DFT results

Within r2SCAN, Ca3Mg4Ga4 in Immm is found to have a phonon energy below which half of the resistivity at 77 K lies of 11 meV.
Ti2Ge3Si in C2221 was studied in r2SCAN, where its phonon energy below which half of the resistivity at 77 K lies equals 18 meV.
CaZn in Cmcm was studied in r2SCAN, where its phonon energy below which half of the resistivity at 77 K lies equals 10 meV.
Within r2SCAN, La3Rh2In3 in C2/m is found to have a phonon energy below which half of the resistivity at 77 K lies of 8.7 meV.
Within PBEsol with spin–orbit coupling, PdTeI in P42/mmc is found to have a phonon energy below which half of the resistivity at 77 K lies of 8.1 meV.
YNiGe in Pnma was studied in r2SCAN, where its phonon energy below which half of the resistivity at 77 K lies equals 14 meV.
Within r2SCAN, Pd16S7 in I-43m is found to have a phonon energy below which half of the resistivity at 77 K lies of 9.5 meV.
HfTa2 in P63/mmc was studied in PBEsol with spin–orbit coupling, where its phonon energy below which half of the resistivity at 77 K lies equals 11 meV.
ZrPtGa in P-62c was studied in PBEsol with spin–orbit coupling, where its phonon energy below which half of the resistivity at 77 K lies equals 11 meV.
Within PBEsol with spin–orbit coupling, ordered W0.75Mo0.25 in P2/m is found to have a phonon energy below which half of the resistivity at 77 K lies of 20 meV.
Sb2AsTe in R-3m was studied in PBEsol with spin–orbit coupling, where its phonon energy below which half of the resistivity at 77 K lies equals 9.2 meV.